Calculated properties

| Compound | Symmetry | Theory | Phonon free energy at 50 K [meV per atom] | Phonon free energy at 100 K [meV per atom] | Phonon free energy at 200 K [meV per atom] | Phonon free energy at 298 K [meV per atom] | Phonon free energy at 600 K [meV per atom] | Phonon free energy at 1000 K [meV per atom] |
|---|---|---|---|---|---|---|---|---|
| orthorhombic LaRhSi2 | Cmcm | DFT (r2SCAN) | 35 | 32 | 14 | -13 | -140 | -367 |